Computed values

formula, symmetry, system, theory, average surface stress (fxx + fyy)/2 (positive in tension) [N/m]
ScCu2Al, Fm-3m, "(1 0 0) facet, outermost layer half a layer of Cu, subsurface ScAl", r²SCAN, 1.5
Ba2Ca3Mg2, Cmmm, "(1 1 0) facet, outermost layer Ca, subsurface Ba", r²SCAN, 0.3
TaFeAs, Pnma, "(001) surface, ending in Fe over As", r²SCAN, 3.3
EuBi2O4Br, P4/mmm, "(1 0 2) facet, outermost layer O, subsurface O and Bi", r²SCAN, 0.9
SmAsS, Pnma, "(0 1 0) facet, outermost layer SmAsS, subsurface SmAsS", r²SCAN, 0.9
La2Rh3Ir, R-3m, "(10-11) surface, ending in half a plane of Rh over La", r²SCAN, 3.2
Mg2HgZnSe4, I-42m, "(102) surface, ending in Mg2HgZnSe4 over Mg2HgZnSe4", r2SCAN+rVV10, 0.2
Chevrel-phase YMo6S8, R-3, "(10-11) facet, outermost layer half a layer of Y, subsurface S", r²SCAN, -2.2
Ti4CN, P21/c, "(1 1 -1) facet, outermost layer Ti, subsurface Ti2CN", r²SCAN, 1.4
NiIr, I41/amd, "(1 0 1) facet, outermost layer Ni, subsurface Ir", r²SCAN, 1.9
TbZn, Pm-3m, "(111) surface, ending in half a plane of Zn over Tb", r²SCAN, 1.3
BaMn2Sn2, I4/mmm, "(1 0 1) facet, outermost layer Sn, subsurface Mn", r²SCAN, 0.2